Simulation summary

Crystal, Functional, Remark, Static dielectric constant
a-Hf0.37Al0.28Y0.26La0.09O1.685, r2SCAN meta-GGA, a learned potential made the glass, 17.328
a-Si0.68B0.2Zr0.12O1.9, r2SCAN meta-GGA, a learned potential made the glass, 4.444
amorphous Ge37As22Te30S11, r2SCAN meta-GGA, a learned potential made the glass, 19.2
a-Zn0.77Al0.16Sn0.07O1.15, r2SCAN meta-GGA, a learned potential made the glass, 12.553
a-Ge15S70Te15, r2SCAN+rVV10, a learned potential made the glass, 8.78
a-As12S57Se31, r2SCAN meta-GGA, a learned potential made the glass, 6.636
a-Ge16In13Se71, r2SCAN meta-GGA, a learned potential made the glass, 10.663
a-As19Se81, r2SCAN meta-GGA, a learned potential made the glass, 10.608
a-Hf0.57W0.3La0.08Ta0.05O2.285, r2SCAN meta-GGA, a learned potential made the glass, 16.129
amorphous Si71P15Mg14 oxide, r2SCAN meta-GGA, a learned potential made the glass, 4.64
a-Hf0.6Si0.35Mg0.05O1.95, r2SCAN meta-GGA, a learned potential made the glass, 12.062
a-Ta0.94Te0.06O2.47, r2SCAN meta-GGA, a learned potential made the glass, 19.629
(Al2O3)0.429(MgO)0.471(SiO2)0.1 glass, r2SCAN meta-GGA, a learned potential made the glass, 8.794
a-Ta0.63Al0.24La0.13O2.13, r2SCAN meta-GGA, a learned potential made the glass, 16.137
a-Si0.86Mg0.14O1.86, r2SCAN meta-GGA, a learned potential made the glass, 4.460
a-Zn0.58Si0.29Al0.13O1.355, r2SCAN meta-GGA, a learned potential made the glass, 9.832
"a-SiAlOxNy (Si:Al = 94:6, O:N = 13:87)", r2SCAN meta-GGA, a learned potential made the glass, 8.159
a-In0.49Ga0.22Zn0.22Sn0.07O1.425, r2SCAN meta-GGA, a learned potential made the glass, 13.994
amorphous Y62Nb38 oxide, r2SCAN meta-GGA, a learned potential made the glass, 20.761
"a-SiAlOxNy (Si:Al = 53:47, O:N = 71:29)", r2SCAN meta-GGA, a learned potential made the glass, 7.339
amorphous Si90Y10 oxynitride with 48% N, r2SCAN meta-GGA, a learned potential made the glass, 6.93
a-Ta0.66Bi0.14La0.12Zr0.08O2.2, r2SCAN meta-GGA, a learned potential made the glass, 22.668
a-Si0.54Ge0.22Ti0.16B0.08O1.96, r2SCAN meta-GGA, a learned potential made the glass, 5.296
a-As36Ga19Se45, r2SCAN meta-GGA, a learned potential made the glass, 13.653
a-Si0.56La0.32B0.12O1.78, r2SCAN meta-GGA, a learned potential made the glass, 10.6
a-S58Si42, r2SCAN meta-GGA, a learned potential made the glass, 5.601
amorphous Al70B30 oxide, r2SCAN meta-GGA, a learned potential made the glass, 6.73
"a-SiBOxNy (Si:B = 81:19, O:N = 50:50)", r2SCAN meta-GGA, a learned potential made the glass, 5.514
"a-HfYOxNy (Hf:Y = 68:32, O:N = 90:10)", r2SCAN meta-GGA, a learned potential made the glass, 20.6